Sr₂MoO₅ (C2), at 6 GPa by PET-OMAD-S (machine-learned potential) -> lowest optical phonon at the zone centre (negative if imaginary) 128.9 cm⁻¹